Calculated properties

| Compound | Space group | Theory | Result |
|---|---|---|---|
| As$_{3}$LaO$_{8}$ | Cm | DFT-PBEsol | unit-cell volume 301.7 Å³; number of formula units Z 2 |
| Dy2MgSi2 | P4/mbm | DFT-PBE | cell volume V 216.4 Å³; number of formula units Z 2 |